Calculated properties

Crystal & Symmetry & Method & Heat capacity C$_{v}$ at 50 K [J/(mol K)] & Heat capacity C$_{v}$ at 100 K [J/(mol K)] & Heat capacity C$_{v}$ at 200 K [J/(mol K)] & Heat capacity C$_{v}$ at 298 K [J/(mol K)] & Heat capacity C$_{v}$ at 600 K [J/(mol K)] & Heat capacity C$_{v}$ at 1000 K [J/(mol K)] & lab value \\
\hline
ZrS2 & Fd-3m & r2SCAN meta-GGA & 15.0 & 37.2 & 60.3 & 67.8 & 72.9 & 74.1 & ZrS2 (P-3m1): heat capacity = 68.8 J/(mol K) (298 K) \\
BaMg$_{2}$O$_{3}$ & Immm & r2SCAN meta-GGA & 17.4 & 46.8 & 96.0 & 120.0 & 141.0 & 146.4 & - \\
RbW3Cl9 & P-3 & r2SCAN+U & 110 & 199 & 277 & 300 & 318 & 322 & - \\
KLaS$_{2}$ & R-3m & r2SCAN+rVV10 & 30.0 & 65.6 & 88.8 & 94.4 & 98.4 & 99.2 & - \\
CaAu$_{3}$Al$_{7}$ & R-3c & r2SCAN meta-GGA & 65 & 151 & 228 & 252 & 268 & 272 & - \\
NbO$_{2}$F & Cc & r2SCAN meta-GGA & 13.2 & 36.0 & 64.8 & 78.4 & 92.4 & 96.8 & - \\
MgP & P42/mnm & r2SCAN meta-GGA & 7.0 & 21.0 & 37.6 & 43.6 & 48.2 & 49.2 & - \\
K2ScSi4O10F & I4/m & r2SCAN meta-GGA & 56 & 135 & 241 & 304 & 392 & 427 & - \\
Sr$_{2}$MnN$_{3}$ & Cmce & r2SCAN meta-GGA & 24.6 & 60.6 & 100.2 & 119.4 & 139.8 & 145.8 & - \\
CaIrO3 & Pnma & r2SCAN meta-GGA & 13.5 & 40.0 & 78.5 & 98.0 & 117.0 & 121.5 & - \\
ScV2O6 & Cm & r2SCAN+U & 21.6 & 63.0 & 127.8 & 163.8 & 204.3 & 216.9 & - \\
Mg$_{5}$In$_{2}$ & Ibam & r2SCAN meta-GGA & 58.1 & 117.6 & 156.1 & 165.9 & 172.2 & 173.6 & - \\